[r2SCAN+rVV10] C₁₁H₉BrN₂O₂ in P1̄: ΔEf = -0.16 eV per atom
[DFT (r2SCAN)] Al₂ZnSe₃S in P1: ΔEf = -1.04 eV per atom
[DFT (r2SCAN)] ZnAgCaSr in Amm2: ΔEf = -0.25 eV per atom
[DFT (r2SCAN)] Sn₃Ba₅ in I4/mcm: ΔEf = -0.77 eV per atom
[DFT (LDA)] Bi₃Au₆Te₂Se in Cm (remark: doubtful: it includes the strain energy of another functional's geometry): ΔEf = -0.06 eV per atom
[PET-OMat-S (machine-learned potential)] InRh₇ in Fm3̄m: ΔEf = -0.07 eV per atom
[r2SCAN+U] Mn2ThO6 in C2/m: ΔEf = -2.60 eV per atom
[MACE-MPA-0 (machine-learned potential)] V₄WC₅ in P6̄m2: ΔEf = -0.23 eV per atom